First-principles data

At the Boltzmann equation in r²SCAN, with Hg's mass set to 112.4 level, HgCdSeS in R3m (temperature: 300, mass of: Hg, mass: 112.4) shows an average lattice thermal conductivity at 300 K (BTE, r2SCAN) with the atomic mass of one element changed of 1.29 W/(m·K), a lattice thermal conductivity along the most conductive direction at 300 K (BTE, r2SCAN, atomic mass of one element changed) of 1.42 W/(m·K), a κ_lat along the lowest-conductivity axis (T = 300 K, BTE, r²SCAN, mass of one atomic species changed) of 1.03 W/(m·K), a r2SCAN-BTE phonon thermal conductivity anisotropy factor (highest/lowest direction) at 300 K after changing the atomic mass of one element of 1.38, a r2SCAN BTE isotope-pure κph at T = 300 K, averaged over directions, with one element assigned a different mass of 1.30 W/(m·K) and a mean phonon Γ/ω at 300 K (r2SCAN BTE, atomic mass of one species altered) of 6.99 %.
According to Boltzmann equation in r²SCAN, with Na's mass set to 7, NaInS2 in R-3m (temperature: 300, mass of: Na, mass: 7.0) has an average lattice thermal conductivity at 300 K (BTE, r2SCAN) with the atomic mass of one element changed of 3.14 W/(m·K), a lattice thermal conductivity along the most conductive direction at 300 K (BTE, r2SCAN, atomic mass of one element changed) of 3.73 W/(m·K), a κ_lat along the lowest-conductivity axis (T = 300 K, BTE, r²SCAN, mass of one atomic species changed) of 1.95 W/(m·K), a r2SCAN-BTE phonon thermal conductivity anisotropy factor (highest/lowest direction) at 300 K after changing the atomic mass of one element of 1.92, a r2SCAN BTE isotope-pure κph at T = 300 K, averaged over directions, with one element assigned a different mass of 3.14 W/(m·K) and a mean phonon Γ/ω at 300 K (r2SCAN BTE, atomic mass of one species altered) of 3.79 %.
According to Boltzmann equation in r²SCAN+rVV10, with Al's mass set to 70.5, wurtzite aluminum antimonide (temperature: 300, mass of: Al, mass: 70.5) has an average lattice thermal conductivity at 300 K (BTE, r2SCAN) with the atomic mass of one element changed of 35.89 W/(m·K), a lattice thermal conductivity along the most conductive direction at 300 K (BTE, r2SCAN, atomic mass of one element changed) of 36.14 W/(m·K), a κ_lat along the lowest-conductivity axis (T = 300 K, BTE, r²SCAN, mass of one atomic species changed) of 35.40 W/(m·K), a r2SCAN-BTE phonon thermal conductivity anisotropy factor (highest/lowest direction) at 300 K after changing the atomic mass of one element of 1.02, a r2SCAN BTE isotope-pure κph at T = 300 K, averaged over directions, with one element assigned a different mass of 36.25 W/(m·K) and a mean phonon Γ/ω at 300 K (r2SCAN BTE, atomic mass of one species altered) of 0.52 %.